| Formula | Space group | Functional | Result |
|---|---|---|---|
| V4CuNi3 | Fmm2 | PBEsol | unit cell volume (Z = 4) 371.7 Å³ |
| Hf2S6Sn | C2/m | rVV10 | cell volume (18 atoms) 418.6 Å³ |
| YAsO4 | I41/amd | SevenNet-0 (machine-learned potential) | unit-cell volume 269.8 Å³; number of formula units Z 4; volume per atom 11.24 Å³ |
| Ge2Mo2Nb | P4/mbm | SevenNet-l3i5 (machine-learned potential) | cell volume V 163.0 Å³; number of formula units Z 2 |
| ordered Cd0.25Hg0.25Zn0.5S | Aem2 | Stillinger-Weber (force field) | volume of the unit cell (32 atoms) 712.5 Å³ |
| Co5Ni2Pt3 | P2/m | MACE-MPA-0 (machine-learned potential) | unit cell volume 126.1 Å³; number of formula units Z 1; volume per atom 12.61 Å³ |
| Co4PdPt5 | P4/m | EAM (force field) | unit-cell volume (10 atoms) 131.6 Å³; volume per atom 13.16 Å³ |
| AgN2Ti3 | P63/mmc | r2SCAN | volume of the unit cell (Z = 2) 146.8 Å³ |